Calculated properties

## ScNbN2Cl2 [P-6m2]
rev-vdW-DF2 results
unit cell volume: 101.3 Å³
number of atoms in the cell: 6
volume per atom: 16.89 Å³

## tetragonal Fe2InS2 [I4/mmm]
DFT-r2SCAN results
unit-cell volume: 172.2 Å³
number of atoms in the cell: 10
volume per atom: 17.22 Å³

## PtZnSi [F-43m]
DFT-r2SCAN results
unit-cell volume: 195.5 Å³
number of atoms in the cell: 12

## CuPd3O4 [Pmna]
r2SCAN+rVV10 results
unit cell volume: 190.4 Å³
number of formula units Z: 2
volume per atom: 11.90 Å³

## orthorhombic chromium diarsenide [Cmc21]
DFT-PBEsol results
conventional cell volume: 179.0 Å³
number of atoms in the cell: 12

## rhombohedral Pb7S2SeTe4 [R3m]
DFT-PBEsol results
unit cell volume (hexagonal axes, Z = 3): 1272 Å³

## MgZnW2O8 [P2]
CHGNet 0.3.0 (machine-learned potential) results
unit cell volume (12 atoms): 138.3 Å³

## ZnIn2S4 [P21/m]
r2SCAN+rVV10 results
cell volume V: 319.9 Å³
number of atoms in the cell: 14

## orthorhombic sodium tetrafluoroborate
DFT-HSE06 results
unit-cell volume: 295.4 Å³
number of atoms in the cell: 24

## 10H-silicon carbide [P3m1]
GFN1-xTB (tight binding) results
cell volume V (20 atoms): 225.8 Å³
volume per atom: 11.29 Å³

## tetragonal TaZnAl2 [P4/mmm]
WC results
unit cell volume: 60.53 Å³
number of atoms in the cell: 4

## rhombohedral Cs4Sn3Br12 [R-3m]
r2SCAN+rVV10 results
volume of the conventional unit cell (hexagonal axes): 2081 Å³
number of atoms in the cell: 57
volume per atom: 36.51 Å³